Simulation summary

crystal & space group & method & magnetocrystalline anisotropy K [MJ/m³] & MCA energy [meV per magnetic atom] & anisotropy field [T] & magnetic hardness parameter & theoretical maximum energy product [kJ/m³] & spin contribution to the magnetization [T] \\
\hline
TlBiMnF6 & P-31c & r²SCAN+SOC & 0.094 & 0.10 & 0.71 & 1.03 & 22 & 0.33 \\